DFT results

| crystal | method | C_V,m at 50 K [J/(mol K)] | C_V,m at 100 K [J/(mol K)] | C_V,m at 200 K [J/(mol K)] | C_V,m at 298 K [J/(mol K)] | C_V,m at 600 K [J/(mol K)] | C_V,m at 1000 K [J/(mol K)] |
|---|---|---|---|---|---|---|---|
| monoclinic CaGa₂O₄ | r2SCAN meta-GGA | 22.4 | 58.8 | 106.4 | 132.3 | 161.0 | 169.4 |
| iridarsenite (IrAs₂) | r2SCAN meta-GGA | 13.2 | 39.9 | 62.4 | 68.7 | 73.2 | 74.4 |